Calculated properties

Q: What does rVV10 give for HfSnS2Te2 in P-3m1?
A: The volume of the conventional unit cell is 162.4 Å³, the number of formula units Z is 1 and the volume per atom is 27.07 Å³.

Task: estimate the LAK result for InAlN2 in P4/mmm.
Answer: volume of the conventional unit cell 43.73 Å³, number of formula units Z 1 and volume per atom 10.93 Å³

Task: estimate the GGA-PBEsol result for NaPd2H in Fd-3m.
Answer: volume of the conventional unit cell (32 atoms) 498.8 Å³ and volume per atom 15.59 Å³

Task: estimate the PET-MAD-S 1.6 (machine-learned potential) result for La₄MgIn₃ in R3̄m.
Answer: volume of the conventional unit cell (hexagonal axes) 743.3 Å³ and number of formula units Z 3

Q: What does SevenNet-0 (machine-learned potential) give for Mn₃Ga in Pm3̄n?
A: The volume of the conventional unit cell is 93.16 Å³ and the number of atoms in the cell is 8.

Q: What does SCAN+rVV10 give for half-Heusler TiIrAs in F4̄3m?
A: The volume of the conventional unit cell (12 atoms) is 200.2 Å³ and the volume per atom is 16.68 Å³.

Task: estimate the MACE-MPA-0 (machine-learned potential) result for Cs₃ClBr₂ in P3̄m1.
Answer: volume of the conventional unit cell 284.5 Å³ and number of formula units Z 1

Q: What does r²SCAN give for DyNiSi₂ in Cmcm?
A: The volume of the conventional unit cell (Z = 4) is 256.3 Å³ and the volume per atom is 16.02 Å³.